cubic cobalt scandium oxide (CoSc$_2$O$_4$) (space group Fd$\bar{3}$m, No. 227) / r2SCAN+U / vibrational free energy (50 K): 66 meV/atom / vibrational free energy (100 K): 65 meV/atom / vibrational free energy (200 K): 58 meV/atom / vibrational free energy (298 K): 44 meV/atom / vibrational free energy (600 K): -36 meV/atom / vibrational free energy (1000 K): -197 meV/atom
tetragonal Ba$_2$HBr$_2$F (space group P$\bar{4}$m2, No. 115), calculated at 600 K / r2SCAN+rVV10 / median free path (heat carriers): 7.8 nm / median speed (heat carriers): 1.7 km/s / median lifetime (heat carriers): 4.6 ps
tetragonal rubidium manganese phosphide (RbMnP) (space group P4/nmm, No. 129) / DFT-r2SCAN / mean field temperature: 1180 K / Curie Weiss temperature: -2280 K / magnon bandwidth: 136 meV / slowest magnon speed: 13 km/s
orthorhombic Ta-V-Ru compound Ta$_3$VRu$_2$ (space group Cmmm, No. 65) / DFT-r2SCAN / electrons per atom (filled shells, Ta 5d): 3.9 / band centre from the Fermi level (filled shells, Ta 5d): -2.97 eV / electrons per atom (filled shells, V 3d): 4.0 / band centre from the Fermi level (filled shells, V 3d): -1.46 eV / electrons per atom (filled shells, Ru 4d): 7.3 / band centre from the Fermi level (filled shells, Ru 4d): -3.52 eV